Simulation summary

We ran PBE on silver(I) selenide (space group R32) and found that its net moment is 0.00 μB/formula unit.
We ran r2SCAN on GeO₈Si₃ (space group P3₂21) and found that its total spin moment is 0.00 μB per formula unit.
We ran r2SCAN on C₃MnU₂ (space group Immm) and found that its total spin moment per formula unit is 0.00 μB.
When Na₂(HF)₄F₂·H₂O (space group C2) is calculated with r2SCAN+rVV10, the magnetic moment is 0.00 μB per formula unit.
When Eu5Ge3 (space group I4/mcm) is calculated with PBE, the total spin moment is 35.08 μB per formula unit.
We ran r2SCAN+rVV10 on Au₂SbV (space group P2₁/m) and found that its net magnetic moment is 0.00 μB/formula unit.
We ran r2SCAN on Si₃₇Sn (space group R3) and found that its total magnetic moment per formula unit is 0.00 μB.
When Ba₂NiO₅Pd (space group Cmmm) is calculated with r2SCAN+U, the total spin moment per formula unit is 0.00 μB.